Calculated properties

As₄CoH₁₀O₁₆ (P1̄)
functional: r²SCAN+U+rVV10
magnetic moment per formula unit: 0.00 μB